Simulation summary

NaAgZr2F11 (P-1, triclinic)
functional: r2SCAN meta-GGA
Bader partial charge averaged over Na sites: 0.92 e
Bader partial charge averaged over Ag sites: 1.37 e
Bader partial charge averaged over Zr sites: 2.90 e
Bader partial charge averaged over F sites: -0.73 e

YVO3 (Pnma)
functional: r2SCAN+U
Bader partial charge averaged over Y sites: 2.23 e
Bader partial charge averaged over V sites: 1.92 e
Bader partial charge averaged over O sites: -1.38 e

NiRhZnSn (F-43m)
functional: r2SCAN meta-GGA
Bader partial charge averaged over Ni sites: -0.18 e
Bader partial charge averaged over Rh sites: -0.81 e
Bader partial charge averaged over Zn sites: 0.42 e
Bader partial charge averaged over Sn sites: 0.57 e

Y2CdS4 thiospinel
functional: r2SCAN+rVV10
Bader partial charge averaged over Y sites: 2.04 e
Bader partial charge averaged over Cd sites: 1.01 e
Bader partial charge averaged over S sites: -1.27 e

C2H10As2N2O4 (C2/c, monoclinic)
functional: r2SCAN+rVV10
Bader partial charge averaged over C sites: 0.33 e
Bader partial charge averaged over H sites: 0.33 e
Bader partial charge averaged over As sites: 1.75 e
Bader partial charge averaged over O sites: -1.26 e
Bader partial charge averaged over N sites: -1.22 e

NiPt6Zn5 (Immm, orthorhombic)
functional: r2SCAN meta-GGA
Bader partial charge averaged over Ni sites: 0.40 e
Bader partial charge averaged over Pt sites: -0.63 e
Bader partial charge averaged over Zn sites: 0.67 e

Ac2Ni2Br (R-3m, rhombohedral)
functional: r2SCAN+rVV10
Bader partial charge averaged over Ac sites: 1.45 e
Bader partial charge averaged over Ni sites: -1.01 e
Bader partial charge averaged over Br sites: -0.89 e

LaRuSi (P4/nmm, tetragonal)
functional: r2SCAN meta-GGA
Bader partial charge averaged over La sites: 1.26 e
Bader partial charge averaged over Ru sites: -0.98 e
Bader partial charge averaged over Si sites: -0.27 e